DFT results

r2SCAN meta-GGA predicts that CaMgAg5 (I-4m2) has a unit cell volume of 276.8 Å³, a number of formula units Z of 2 and a volume per atom of 19.77 Å³.
r2SCAN meta-GGA gives LaPd4As3 (P4/mmm) a unit cell volume of 148.6 Å³, a number of atoms in the cell of 8 and a volume per atom of 18.57 Å³.
rSCAN predicts that Ta$_2$WTi (#225) has a volume of the unit cell (Z = 4) of 271.9 Å³ and a volume per atom of 17.00 Å³.
PET-OMat-S (machine-learned potential) predicts that NaLiNb2O6 (R3) has a cell volume (hexagonal axes) of 359.3 Å³ and a number of formula units Z of 3.
DFT (PBE) gives LaLuSi$_2$O$_7$ (#5) a unit cell volume of 303.5 Å³ and a number of formula units Z of 2.
r2SCAN+rVV10 predicts that Ba$_5$P$_3$Cl (#193) has a volume of the unit cell (Z = 2) of 577.1 Å³.
MACE-MPA-0 (machine-learned potential) predicts that wolframite-type ScNbO4 (P2/c) has a unit cell volume of 144.8 Å³ and a number of formula units Z of 2.
r2SCAN meta-GGA gives Sc$_2$ZrTiO (#123) a unit cell volume of 88.25 Å³ and a number of formula units Z of 1.